Calculated properties

DFT (PBEsol) gives HfMgB4 (P6/mmm) (2 + 2 superlattice) an intrinsic resistivity at 300 K of 8.2 uOhm cm.
DFT (PBEsol) predicts that orthorhombic IrRh2Al3 (#65) has an intrinsic resistivity at 300 K of 4.9 uOhm cm.
r2SCAN meta-GGA predicts that tetragonal Ti2WIn (#123) has an intrinsic resistivity at 300 K of 33.3 uOhm cm.
DFT (PBEsol) predicts that trigonal TaVCN (#164) has an intrinsic resistivity at 300 K of 45.5 uOhm cm.
r2SCAN meta-GGA gives tetragonal LaRhAsO (#129) an intrinsic resistivity at 300 K of 83.2 uOhm cm.
r2SCAN meta-GGA gives IrAl3 (P2/c) an intrinsic resistivity at 300 K of 20.1 uOhm cm.
r2SCAN meta-GGA predicts that tetragonal ZrIn2 (#141) has an intrinsic resistivity at 300 K of 24.0 uOhm cm.
r2SCAN meta-GGA gives Hf4InC2 (Cmcm) an intrinsic resistivity at 300 K of 36.5 uOhm cm.
r2SCAN meta-GGA gives tetragonal Mg4PdAg (#123) an intrinsic resistivity at 300 K of 4.9 uOhm cm.
DFT (PBEsol) predicts that trigonal W5Mo (#164) has an intrinsic resistivity at 300 K of 5.1 uOhm cm.
DFT (PBEsol) gives tetragonal BaCd2AgGe (#107) an intrinsic resistivity at 300 K of 17.8 uOhm cm.
PBEsol+SOC predicts that orthorhombic Ca2IrPdZn (#44) has an intrinsic resistivity at 300 K of 15.0 uOhm cm.
PBEsol+SOC predicts that Pd5SnP (P4/mmm) has an intrinsic resistivity at 300 K of 19.0 uOhm cm.
r2SCAN meta-GGA predicts that trigonal Nb3VSi2C2 (#156) has an intrinsic resistivity at 300 K of 23.1 uOhm cm.
DFT (PBEsol) predicts that rhombohedral Y2FeRu3 (#166) has an intrinsic resistivity at 300 K of 45.0 uOhm cm.
DFT (PBEsol) predicts that MnPd7Ge2 (I4/mmm) has an intrinsic resistivity at 300 K of 15.0 uOhm cm.